{"compound": "δ-dinickel silicide", "system": "dilute Rh dopant", "method": "DFT (r2SCAN)", "remark": "it replaces Ni; with a chemical potential of -0.64 eV for the replaced atom", "solution energy referenced to the solute's elemental chemical potential [eV]": -1.03}